DFT results

Q: What does DFT (r2SCAN) give for Ti12Mo4N15 (space group Fmm2)?
A: The net spin moment is 0.00 Bohr magnetons per atom.